First-principles data

Compound & Symmetry & Theory & Result \\
\hline
Na3As-type Na$_{3}$Sb & - & r²SCAN+rVV10 & mean Bader atomic volume of sodium 12.0 Å3; mean Bader atomic volume of antimony 78.9 Å3 \\
Co12P7 & P-6 & r²SCAN & mean Bader atomic volume of cobalt 9.5 Å3; mean Bader atomic volume of phosphorus 12.4 Å3 \\
InPd$_{7}$ & I4/mmm, no. 139 & r²SCAN & mean Bader atomic volume of palladium 15.6 Å3; mean Bader atomic volume of indium 14.1 Å3 \\
C22H18N2O4 & P-1 & r²SCAN+rVV10 & mean Bader atomic volume of carbon 9.9 Å3; mean Bader atomic volume of hydrogen 5.7 Å3; mean Bader atomic volume of oxygen 17.9 Å3; mean Bader atomic volume of nitrogen 14.3 Å3 \\
AgAu3 & I4/mmm & r²SCAN & mean Bader atomic volume of silver 15.2 Å3; mean Bader atomic volume of gold 18.2 Å3 \\
F$_{7}$GeIn & P2$_{1}$, no. 4 & r²SCAN & mean Bader atomic volume of indium 10.7 Å3; mean Bader atomic volume of germanium 5.4 Å3; mean Bader atomic volume of fluorine 13.2 Å3 \\
LaNiRhSbSn & P4/nmm, no. 129 & r²SCAN & mean Bader atomic volume of lanthanum 22.2 Å3; mean Bader atomic volume of nickel 15.7 Å3; mean Bader atomic volume of rhodium 21.5 Å3; mean Bader atomic volume of tin 21.9 Å3; mean Bader atomic volume of antimony 23.5 Å3 \\
BaLa$_{2}$O$_{7}$Ru & P2$_{1}$/c, no. 14 & r²SCAN & mean Bader atomic volume of barium 22.4 Å3; mean Bader atomic volume of lanthanum 17.7 Å3; mean Bader atomic volume of ruthenium 9.2 Å3; mean Bader atomic volume of oxygen 13.0 Å3 \\
Al$_{6}$Au$_{3}$La$_{2}$ & P$\bar{6}$2m, no. 189 & r²SCAN & mean Bader atomic volume of lanthanum 22.3 Å3; mean Bader atomic volume of gold 35.5 Å3; mean Bader atomic volume of aluminum 13.5 Å3 \\
Bi$_{2}$Cs$_{3}$LaS$_{6}$ & C2/m, no. 12 & r²SCAN+rVV10 & mean Bader atomic volume of cesium 36.5 Å3; mean Bader atomic volume of lanthanum 21.6 Å3; mean Bader atomic volume of bismuth 22.6 Å3; mean Bader atomic volume of sulfur 32.3 Å3 \\
YGa2Sn2 & Cmcm & r²SCAN & mean Bader atomic volume of yttrium 16.9 Å3; mean Bader atomic volume of gallium 18.8 Å3; mean Bader atomic volume of tin 29.1 Å3 \\
MnNa$_{3}$Sb$_{2}$Se$_{6}$ & C2/m, no. 12 & r²SCAN & mean Bader atomic volume of sodium 9.8 Å3; mean Bader atomic volume of manganese 12.7 Å3; mean Bader atomic volume of antimony 20.9 Å3; mean Bader atomic volume of selenium 34.7 Å3 \\
AgFPbS & P4/nmm, no. 129 & r²SCAN & mean Bader atomic volume of silver 17.8 Å3; mean Bader atomic volume of lead 21.2 Å3; mean Bader atomic volume of sulfur 23.8 Å3; mean Bader atomic volume of fluorine 13.2 Å3 \\
F$_{6}$HfV & C2/m, no. 12 & r²SCAN+U & mean Bader atomic volume of hafnium 9.8 Å3; mean Bader atomic volume of vanadium 10.5 Å3; mean Bader atomic volume of fluorine 16.5 Å3 \\
KNp$_{2}$O$_{7}$Rb$_{2}$ & P$\bar{1}$, no. 2 & r²SCAN+U & mean Bader atomic volume of rubidium 25.9 Å3; mean Bader atomic volume of potassium 18.2 Å3; mean Bader atomic volume of neptunium 14.6 Å3; mean Bader atomic volume of oxygen 15.7 Å3 \\
ClPaRbSe$_{2}$ & P2$_{1}$/m, no. 11 & r²SCAN+rVV10 & mean Bader atomic volume of rubidium 28.3 Å3; mean Bader atomic volume of protactinium 21.4 Å3; mean Bader atomic volume of selenium 39.0 Å3; mean Bader atomic volume of chlorine 36.7 Å3 \\
Cu$_{2}$F$_{8}$Zr & I222, no. 23 & r²SCAN+U & mean Bader atomic volume of copper 9.7 Å3; mean Bader atomic volume of zirconium 9.3 Å3; mean Bader atomic volume of fluorine 13.2 Å3 \\
Cu2O & Imma & r²SCAN & mean Bader atomic volume of copper 14.3 Å3; mean Bader atomic volume of oxygen 10.5 Å3 \\
Co$_{6}$SbY$_{12}$ & Im$\bar{3}$, no. 204 & r²SCAN & mean Bader atomic volume of yttrium 20.1 Å3; mean Bader atomic volume of cobalt 26.3 Å3; mean Bader atomic volume of antimony 47.2 Å3 \\
GeK$_{2}$O$_{4}$Pb & Pmn2$_{1}$, no. 31 & r²SCAN & mean Bader atomic volume of potassium 20.0 Å3; mean Bader atomic volume of lead 27.6 Å3; mean Bader atomic volume of germanium 8.7 Å3; mean Bader atomic volume of oxygen 18.0 Å3 \\
Y2Zr3Ga4 & P21/c & r²SCAN & mean Bader atomic volume of yttrium 17.2 Å3; mean Bader atomic volume of zirconium 17.7 Å3; mean Bader atomic volume of gallium 27.0 Å3 \\
Hf$_{3}$N$_{6}$YZr$_{2}$ & C2/m, no. 12 & r²SCAN & mean Bader atomic volume of yttrium 12.2 Å3; mean Bader atomic volume of hafnium 10.9 Å3; mean Bader atomic volume of zirconium 12.4 Å3; mean Bader atomic volume of nitrogen 12.8 Å3 \\
CsI$_{3}$In$_{2}$ & C2/c, no. 15 & r²SCAN+rVV10 & mean Bader atomic volume of cesium 40.1 Å3; mean Bader atomic volume of indium 34.8 Å3; mean Bader atomic volume of iodine 54.7 Å3 \\
AgF$_{4}$LiO$_{4}$V$_{2}$ & P2/c, no. 13 & r²SCAN & mean Bader atomic volume of lithium 3.1 Å3; mean Bader atomic volume of silver 16.5 Å3; mean Bader atomic volume of vanadium 6.5 Å3; mean Bader atomic volume of oxygen 12.7 Å3; mean Bader atomic volume of fluorine 13.3 Å3 \\